Computed values

formula & space group & case & functional & remark & result \\
\hline
Zn$_{2}$Cd$_{3}$TeSe$_{4}$ & Imm2 & (0 1 0)-oriented surface, top layer CdSe, then Zn, from the bulk band edges & HSE & - & surface ionization energy 5.60 eV \\
Na$_{3}$SbO$_{3}$ & I-43m & - & r²SCAN & - & electronic permittivity 3.23; ionic permittivity 3.28; refractive index 1.80; birefringence 0.000; reflectance below the gap 0.081; electronic polarisability 10.8 Å³ per formula unit \\
TiZnCuKSe$_{3}$S & Ama2 & - & r²SCAN & - & volume 26.0 Å³ per atom \\
BiMg$_{23}$Y$_{6}$ & Fm-3m & - & r²SCAN & metallic, and in good metals electrons carry most of the heat & bulk over shear modulus 2.13; longitudinal sound speed 4.96 km/s; transverse sound speed 2.67 km/s; mean sound speed 2.98 km/s; Debye temperature 304 K; minimum lattice thermal conductivity 0.67 W/(m K) \\